First-principles data

monoclinic Li5Ag (C2/m) was studied in PBEsol with the coupling to phonons, where its electronic specific heat coefficient γ equals 8.32 mJ/(mol K²).